Calculated properties

1. InPS3 in Cmc21, #36: MACE-MPA-0+D3(BJ) (machine-learned potential) cell volume V 421.1 Å³, number of atoms in the cell 20, volume per atom 21.06 Å³
2. La4B2O4N in Cm, #8: PBEsol cell volume V (Z = 2) 310.8 Å³
3. Sn2GeSe3 in P-3m1, #164: PET-OMAD-S (machine-learned potential) cell volume 147.4 Å³, number of atoms in the cell 6, volume per atom 24.57 Å³
4. BeMg3S2Se2 in R3m, #160: PET-MAD-S 1.6+D3(BJ) (machine-learned potential) unit cell volume (hexagonal axes) 524.5 Å³, number of formula units Z 3
5. Cu2Ga in P63/mmc: r²SCAN unit cell volume (Z = 2) 75.42 Å³
6. LaSc2LuO6 in R3: MACE-MPA-0+D3(BJ) (machine-learned potential) volume of the unit cell (hexagonal axes, 30 atoms) 390.0 Å³
7. GeSn8C in Imm2: PBE unit cell volume (20 atoms) 613.6 Å³, volume per atom 30.68 Å³
8. WRuNiSi3 in R3m, #160: MACE-MPA-0 (machine-learned potential) volume of the unit cell (hexagonal axes) 269.8 Å³, number of atoms in the cell 18
9. ErPtSi in Pnma: r²SCAN unit cell volume 217.6 Å³, number of atoms in the cell 12
10. MnPd4Bi in C2/m, #12: r²SCAN unit cell volume 198.8 Å³, number of formula units Z 2
11. Ru2Rh4CoCu in C222: MACE-MPA-0 (machine-learned potential) volume of the unit cell (Z = 2) 216.2 Å³
12. Hf4Se2TeS5 in Cm, #8: r²SCAN+rVV10 unit cell volume 590.1 Å³, number of formula units Z 2